| formula | space group | method | remark | result |
|---|---|---|---|---|
| CrI₂ | C2/m, monoclinic | r2SCAN+U+rVV10 | - | net moment per formula unit 0.00 μB |
| TaMo2C | I4/mmm | DFT (r2SCAN) | - | magnetic moment 0.00 μB per formula unit |
| Cd₃O(OH)₄ | P3̄m1, trigonal | r2SCAN+rVV10 | - | total spin moment 0.00 μB/formula unit |
| Sc₆Co₄NiPd | I4/mmm, tetragonal | PBEsol+SOC | another spin order may be lower | net magnetisation per formula unit 1.67 Bohr magnetons |
| CoNbO₄ | C2/m, monoclinic | DFT (r2SCAN) | - | net moment per formula unit 0.00 μB |
| LaMn₂AlGaSi | P4mm, tetragonal | PBEsol+SOC | another spin order may be lower | magnetic moment 1.32 μB per formula unit |
| Ti3CuO | Cmcm | DFT (r2SCAN) | - | magnetic moment 0.00 μB per formula unit |
| CsWBr₆ | R3m, rhombohedral | r2SCAN+U+rVV10 | - | total spin moment per formula unit 1.00 μB |